Calculated properties

the system with formula SiHCl3 was studied in Quantum ESPRESSO (B86bPBE-XDM), where its E_lattice equals 36.1 kJ mol⁻¹ and its D_calc equals 1.81 g/cc.
PtCOI2 (C2/c) was studied in r2SCAN+D4, where its lattice energy U_L equals 116.6 kJ mol⁻¹.
HTeOF5 (P21) was studied in r2SCAN+D4, where its lattice energy U_L equals 60.7 kJ mol⁻¹.